Simulation summary

SevenNet-l3i5 (machine-learned potential) gives PtAg$_{3}$Ga$_{4}$ in R3, rhombohedral a unit-cell volume (hexagonal axes) of 410.5 Å³, a number of atoms in the cell of 24 and a volume per atom of 17.10 Å³.
revTPSS predicts that α-magnesium bismuthide in P-3m1, trigonal has a unit-cell volume of 139.0 Å³ and a number of atoms in the cell of 5.
DFT-PBEsol predicts that CdTaNO2 in P4mm has a unit-cell volume (Z = 1) of 64.74 Å³ and a volume per atom of 12.95 Å³.
DFT-r2SCAN gives Ti$_{5}$ON$_{4}$ in Immm, orthorhombic a unit-cell volume of 190.6 Å³ and a number of atoms in the cell of 20.
Stillinger-Weber (force field) gives Cd$_{3}$ZnSe$_{3}$Te in Pm, monoclinic a unit-cell volume of 223.0 Å³ and a number of formula units Z of 1.
MACE-MPA-0 (machine-learned potential) predicts that Mg$_{2}$SnZnO$_{4}$ in P4/mmm, tetragonal has a unit-cell volume of 94.77 Å³, a number of atoms in the cell of 8 and a volume per atom of 11.85 Å³.
DFT-PBEsol gives Y$_{2}$Mn$_{2}$O$_{7}$ in Fd-3m, cubic a unit-cell volume (Z = 8) of 957.0 Å³ and a volume per atom of 10.88 Å³.
DFT-HSE06 predicts that Rb2ZnAsH in P21/m has a unit-cell volume of 290.7 Å³, a number of atoms in the cell of 10 and a volume per atom of 29.07 Å³.
DFT-r2SCAN predicts that BaCa$_{2}$Zr$_{2}$O$_{7}$ in Imm2, orthorhombic has a unit-cell volume of 350.6 Å³ and a number of atoms in the cell of 24.
DFT (LDA) predicts that Pb2SSe in R-3m has a unit-cell volume (hexagonal axes, 12 atoms) of 321.4 Å³.
DFT-r2SCAN gives titanium nitride a unit-cell volume (Z = 4) of 75.84 Å³.
DFT-PBEsol predicts that Fe3Co3Pd2 in P4mm has a unit-cell volume of 95.36 Å³ and a number of atoms in the cell of 8.
DFT-PBEsol predicts that Cd2HgSSe2 in Imm2 has a unit-cell volume (Z = 2) of 326.1 Å³.
r2SCAN+rVV10 predicts that CsRbS$_{2}$ in Pnma, orthorhombic has a unit-cell volume (16 atoms) of 582.9 Å³.
r2SCAN+rVV10 predicts that Pb$_{2}$Zn$_{3}$S$_{2}$Se$_{3}$ in R3m, rhombohedral has a unit-cell volume (hexagonal axes, 30 atoms) of 791.6 Å³.
DFT-r2SCAN gives CaNb$_{2}$O$_{4}$ in Pbcm, orthorhombic a unit-cell volume (Z = 4) of 352.2 Å³ and a volume per atom of 12.58 Å³.